DFT results

Task: estimate the r2SCAN result for HgFeS4C4N4 [I-4, no. 82].
Answer: n(Hg 5d) per atom summed over filled states 10, normalized first moment of the occupied Hg 5d projected density of states about the VBM -7.41 eV, n(Fe 3d) per atom summed over filled states 6.2, normalized first moment of the occupied Fe 3d projected density of states about the VBM -3.32 eV, n(C 2p) per atom summed over filled states 2.1 and normalized first moment of the occupied C 2p projected density of states about the VBM -5.67 eV

Task: estimate the r2SCAN+U result for NpKCsF6 [P-31c, no. 163].
Answer: n(Np 5f) per atom summed over filled states 3.6, normalized first moment of the occupied Np 5f projected density of states about the VBM -0.81 eV, n(F 2p) per atom summed over filled states 5.6 and normalized first moment of the occupied F 2p projected density of states about the VBM -3.55 eV